First-principles data

Formula & Space group & Functional & Energy of the lowest-lying plasmon mode for the most conducting or the mean polarization [eV] \\
\hline
W$_3$O$_7$N & Amm2 & r2SCAN, for the best-conducting or the mean polarisation & 1.76 \\
Sn$_3$Te (tin telluride) & P4/mmm & r2SCAN+rVV10, for the best-conducting or the mean polarisation & 14.58 \\